## Li1 Mn1 Se2 (space group I-42d), double counting: fixed, kelvin: 600
PBEsol+DMFT at 600 K with a fixed double counting results
magnetic ions' share of the states at the poorer edge of the gap by DMFT, taken as 0 if there is no gap or a wide band sets it: 0.0 %

## Al2 Rh1 Ru1 (space group P4/mmm), superlattice with 2/2 periodicity
PET-OMAD-S (machine-learned potential) results
formation energy: -0.9 eV per atom

## Be2 Ca1 Sb2 (space group P-3m1)
r²SCAN+rVV10 results
calculated band gap: 0.5 eV

## HfWC (space group P3m1)
WC results
density of states within about 0.2 eV of the Fermi level: 0.360 states/eV per atom
mean Fermi velocity: 2.253 10⁵ m/s

## Cu3SbSe3 (space group R-3)
DD-r²SCANH with spin-orbit coupling results
excess of the least direct gap over the band gap by DD-r2SCANH: 0.06 eV

## CuPd2F6 (space group P21/c)
DFT (r2SCAN) results
calculated band gap: 0.7 eV

## Ca1 Cu1 Si1 (space group P6_3/mmc)
DFT (r2SCAN) results
formation energy: -0.4 eV per atom

## S (space group P3_221)
PBE+D3(BJ) results
electron effective mass: 1.29 electron masses